## Ca₆In₂NS (Fm3̄m, No. 225)
r²SCAN+rVV10 results
unit-cell volume (40 atoms): 1069 Å³

## Ta2I (C2/m)
PET-MAD-S 1.6 (machine-learned potential) results
unit cell volume: 128.6 Å³
number of atoms in the cell: 6

## C14H12F12I2N2 (P-1)
rVV10 results
volume of the conventional unit cell (42 atoms): 484.6 Å³

## lanthanum rhodium oxide La₃RhO₆ (R3̄, No. 148)
DFT-r2SCAN results
volume of the unit cell (hexagonal axes, Z = 6): 930.0 Å³

## strontium aluminum niobium oxide Sr₃AlNbO₇ (I4mm, No. 107)
DFT-PBEsol results
cell volume V (24 atoms): 312.0 Å³

## CsCl-type LiAg (Pm-3m)
DFT-PBEsol results
volume of the unit cell (2 atoms): 30.36 Å³
volume per atom: 15.18 Å³

## Cs3As (P63cm)
optB86b-vdW results
cell volume V: 1093 Å³
number of atoms in the cell: 24
volume per atom: 45.55 Å³

## xenon (Im3̄m, No. 229)
rVV10 results
volume of the unit cell (2 atoms): 111.4 Å³

## Ga₆BN₂As₅ (Cm, No. 8)
DFT-PBEsol results
cell volume V: 494.6 Å³
number of formula units Z: 2

## Fe3Co4Ni8Ga (I4/mmm)
DFT-r2SCAN results
unit-cell volume: 350.4 Å³
number of formula units Z: 2
volume per atom: 10.95 Å³

## MgIrSb2 (R3m)
PET-OMat-S (machine-learned potential) results
conventional cell volume (hexagonal axes): 356.9 Å³
number of formula units Z: 3
volume per atom: 29.74 Å³

## orthorhombic lanthanum indate (Pnma, No. 62)
vdW-DF3-opt2 results
cell volume V (Z = 4): 282.9 Å³

## bismuth iron cobalt oxide Bi₂Fe₂Co₂O₉ (P2₁/c, No. 14)
PBE+U results
volume of the conventional unit cell: 415.8 Å³
number of atoms in the cell: 30
volume per atom: 13.86 Å³

## gallium indium bismuth antimonide Ga₃In₂Bi₃Sb₂ (C2, No. 5)
PET-OMat-S (machine-learned potential) results
cell volume (Z = 2): 693.5 Å³

## Sr₂La₂Mg₂TaSbO₁₂ (R3, No. 146)
DFT-HSE06 results
cell volume V (hexagonal axes): 756.6 Å³
number of formula units Z: 3

## yttrium actinium uranium oxide YAcUO₆ (P3̄1c, No. 163)
DFT-r2SCAN results
unit cell volume: 301.5 Å³
number of atoms in the cell: 18
volume per atom: 16.75 Å³

## Lu-Y-Os-Cu compound LuYOsCu (F4̄3m, No. 216)
DFT-r2SCAN results
volume of the conventional unit cell (Z = 4): 309.0 Å³

## SrCa₂Te₂I₂ (R3̄m, No. 166)
DFT-r2SCAN results
unit cell volume (hexagonal axes, 21 atoms): 809.5 Å³

## indium aluminum sulfide InAlS₂ (Ima2, No. 46)
PET-MAD-S 1.6 (machine-learned potential) results
cell volume (16 atoms): 387.0 Å³

## Sc-Pt-Ga compound ScPtGa (P6₃/mmc, No. 194)
DFT-PBEsol results
conventional cell volume: 99.75 Å³
number of formula units Z: 2
volume per atom: 16.63 Å³

## Ti-Fe-Co-Rh compound Ti₈FeCoRh₂ (I4/mmm, No. 139)
DFT-r2SCAN results
conventional cell volume: 352.2 Å³
number of atoms in the cell: 24

## Ca₄N₂HCl (R3̄m, No. 166)
DFT-HSE06 results
volume of the unit cell (hexagonal axes): 421.1 Å³
number of formula units Z: 3

## Sr-Ni-Sn compound SrNiSn₃ (Fmm2, No. 42)
HSEsol results
conventional cell volume (Z = 4): 471.7 Å³

## Ti3AsN2 (P63/mmc)
DFT-r2SCAN results
unit cell volume: 140.0 Å³
number of atoms in the cell: 12
volume per atom: 11.66 Å³

## L10 iron platinum (P4/mmm, No. 123)
r²SCAN+D4 results
volume of the unit cell: 27.60 Å³
number of formula units Z: 1

## Pd₄AsS₇ (P1, No. 1)
DFT-r2SCAN results
unit cell volume: 224.9 Å³
number of atoms in the cell: 12

## Na2Ti3O7 (P21/m)
DFT-HSE06 results
unit cell volume: 289.2 Å³
number of atoms in the cell: 24
volume per atom: 12.05 Å³

## manganese palladium arsenide MnPdAs (Pnma, No. 62)
DFT-r2SCAN results
volume of the unit cell: 192.4 Å³
number of atoms in the cell: 12
volume per atom: 16.03 Å³

## ZnGaAsS (R3m, No. 160)
DFT-HSE06 results
unit-cell volume (hexagonal axes): 258.9 Å³
number of atoms in the cell: 12

## Pr-Zn compound PrZn₂ (Imma, No. 74)
DFT-PBE results
conventional cell volume (12 atoms): 264.0 Å³
volume per atom: 22.00 Å³

## MnCr2SiSe6 (R3)
DFT-HSE06 results
conventional cell volume (hexagonal axes): 615.3 Å³
number of atoms in the cell: 30
volume per atom: 20.51 Å³

## LuZnBe(PO₄)F₄ (Pmma, No. 51)
DFT-r2SCAN results
volume of the conventional unit cell: 259.4 Å³
number of formula units Z: 2
volume per atom: 10.81 Å³